Computed values

## EuIr2Ga8 (Pbam)
DFT-r2SCAN results
gallium 4s occupation number per atom: 1.0
DOS-weighted average of E − EF over occupied Ga 4s states: -6.94 eV
gallium 4p occupation number per atom: 2.0
DOS-weighted average of E − EF over occupied Ga 4p states: -4.14 eV

## Hf4FeBi2 (I4/mcm)
DFT-r2SCAN results
bismuth 6p occupation number per atom: 3.6
DOS-weighted average of E − EF over occupied Bi 6p states: -3.15 eV